compound, symmetry, case, method, remark, result
Ag3Cu3P2S8, "P1, #1", -, DFT (r2SCAN), -, thermal-expansion term (dE_g/dT)_TE at 300 K -0.10 meV/K; ΔEg from zero-point lattice expansion -25 meV; implicit (lattice dilation) shift of Eg at 300 K from its static-lattice value -43 meV
Mo2S3Se, "R3m, #160", "neutral Se vacancy defect (Vac_{Se}) (site 1 of 2), 36 atoms per supercell", r²SCAN-L, -, calculated HOMO-LUMO energy gap ΔEHL 0.162 eV
Ag5Au6Ge, "Immm, #71", -, DFT (r2SCAN), -, partial DOS of Ag 4d states at EF per eV and Ag atom 0.050; partial DOS of Au 5d states at EF per eV and Au atom 0.096; partial DOS of Ge 4s states at EF per eV and Ge atom 0.088; partial DOS of Ge 4p states at EF per eV and Ge atom 0.69
SrCa2MgAg4, "R-3m, #166", -, DFT (r2SCAN), -, formation energy from the elements -0.21 eV/atom
GdCu4Tl, "F-43m, #216", -, DFT (r2SCAN), -, electronic DOS at the Fermi energy 0.010 per eV per atom
L12 TiPt3, "Pm-3m, #221", -, DFT (r2SCAN), -, F_vib including zero-point energy at 50 K 25 meV per atom; F_vib including zero-point energy at 100 K 21 meV per atom; F_vib including zero-point energy at 200 K -1 meV per atom; F_vib including zero-point energy at 298 K -35 meV per atom; F_vib including zero-point energy at 600 K -181 meV per atom; F_vib including zero-point energy at 1000 K -434 meV per atom
Sc6AgIn3, "P2_1/m, #11", -, DFT (r2SCAN), -, formation energy from the elements -0.39 eV/atom
La4Mg3Rh2, P2/m, -, DFT (r2SCAN), -, bulk modulus B 41 GPa
Cs3Rb4Au5O2, Immm, -, DFT (r2SCAN), -, formation energy from the elements -0.67 eV/atom
MnS, "P4_2/mnm, #136", -, DFT-PBEsol, not the ground state, magnetic moment 2.43 μB/atom
Bi2O2Se, "C2/c, #15", F-for-Se substitution (F_{Se}), hybrid DFT (HSE06), -, ε(+1/0) − Ev 1.61 eV; Ec − ε(+1/0) 0.00 eV
C14H10O5, "P-1, #2", -, r²SCAN+rVV10, -, formation energy from the elements -0.32 eV/atom